DFT results

Q: What does BEEF-vdW give for Hf₂TiRu (space group P4/mmm)?
A: The cell volume V (4 atoms) is 73.96 Å³.

Task: estimate the r2SCAN result for SrNiRhSi2 (space group I-4m2).
Answer: unit-cell volume (10 atoms) 173.0 Å³

Task: estimate the r2SCAN+D4+SOC result for Ba₃SrCa₂S₆ (space group Cm).
Answer: cell volume V 682.6 Å³ and number of atoms in the cell 24

Q: What does r2SCAN give for Ag8Zn2Sn (space group C2/m)?
A: The unit-cell volume is 397.3 Å³ and the number of formula units Z is 2.